Computed values

HSE03 predicts that a sheet of BiSbTe3 in R3m (1 layer) (remark: doubtful) has a surface electron affinity of 4.37 eV.
As measured, HfO2 (phase not stated) has a surface electron affinity of 2.5 eV. DFT-r2SCAN gives the (001) surface of m-hafnia (outermost layer O, subsurface O and Hf, from the bulk band edges) a surface electron affinity of 3.06 eV.
DFT-r2SCAN gives the (10-10) surface of trigonal LaScTeO6 in No. 163 (outermost layer Sc (out of ScTe), subsurface 2 O, 2 O, Te (out of ScTe) and 2 O, from the bulk band edges) a surface electron affinity of 1.98 eV.
DFT-r2SCAN predicts that the (100) surface of perovskite GdVO3 (11.2 Å thick) (remark: not the ground state) has a surface electron affinity of 3.22 eV.